First-principles data

Sr3MoN4 [Pbca] by DFT (r2SCAN) => net magnetic moment 0.00 μB/formula unit
MgNi5 [Cmmm] by hybrid DFT (HSE06) => net magnetic moment 3.25 μB/formula unit
Mn2Ni2GeAs [P-4m2] by DFT (r2SCAN) => net magnetic moment 7.28 μB/formula unit
Ba3CeIr2O9 [P6_3/mmc] by DFT (r2SCAN) => net magnetic moment 0.00 μB/formula unit
MnNi5Ag6 [Immm] by rMS-RPBEl (remark: another spin order may be lower) => net magnetic moment 6.13 μB/formula unit
LiSi6S [C2/m] by r2SCAN+rVV10 => net magnetic moment 0.00 μB/formula unit
TiRuF8 [P2_1/c] by r2SCAN+U => net magnetic moment 0.00 μB/formula unit
CaLaH5 [P4/mmm] by DFT (r2SCAN) => net magnetic moment 0.00 μB/formula unit
Cu3Hg2Be2Ga3Te10 [C2] by r2SCAN+rVV10 => net magnetic moment 0.00 μB/formula unit
Tm2CoPa4O14 [C2/m] by r2SCAN+U (remark: 4f moments left out) => net magnetic moment 0.00 μB/formula unit
Pd3PtB2 [P21] by DFT (r2SCAN) => net magnetic moment 0.00 μB/formula unit
Ga2CrVO6 [R3] by r2SCAN+U => net magnetic moment 5.0 μB/formula unit
Ca2Mn3O8 [R-3m] by DFT (r2SCAN) (remark: the magnetic order is undecided) => net magnetic moment 9.00 μB/formula unit
L10 CoPt [P4/mmm] by DFT-PBEsol => net magnetic moment 2.21 μB/formula unit
LaNi2Si2 [I4/mmm] by DFT-PBE => net magnetic moment 0.00 μB/formula unit
RbEuAu3 [Imm2] by DFT (r2SCAN) => net magnetic moment 7.26 μB/formula unit
CsAg3Se2 [C2/m] by hybrid DFT (HSE06) => net magnetic moment 0.00 μB/formula unit
Ag2GaBO4 [I-4] by r2SCAN+rVV10 => net magnetic moment 0.00 μB/formula unit
Ti2Co3Cu [R-3m] by DFT (r2SCAN) (remark: doubtful; another spin order may be lower) => net magnetic moment 2.38 μB/formula unit
Ac2AuSi [Amm2] by DFT (r2SCAN) => net magnetic moment 0.00 μB/formula unit
BiTa3O9 [P2_1/m] by DFT (r2SCAN) => net magnetic moment 0.00 μB/formula unit
Gd2Cu6As2P3 [I4/mmm] by PBE+U (remark: another spin order may be lower) => net magnetic moment 14.2 μB/formula unit
LiInI2 [I4/mcm] by hybrid DFT (HSE06) => net magnetic moment 0.00 μB/formula unit
Zr3Zn3Ga2 [Cmcm] by DFT (r2SCAN) => net magnetic moment 0.57 μB/formula unit